Simulation summary

DFT-r2SCAN predicts that Ti4Mn3Co [P4/mmm] has an imaginary dielectric function ε2 (interband only) at 3 eV of 24 and an imaginary dielectric function ε2 (interband only) at 5 eV of 11.